Calculated properties

NaLuTe2 (R-3m, #166) by r2SCAN+D3(BJ)-ATM+SOC -> volume per atom 30.0 Å3/atom